{"compound": "intermetallic La3Pt4", "space_group": "R-3", "method": "r2SCAN", "400–700 nm absorption cross section per volume of a sphere in water in the small-particle limit [μm²/μm³]": 14, "700–1350 nm absorption cross section per volume of a sphere in water in the small-particle limit [μm²/μm³]": 5.0}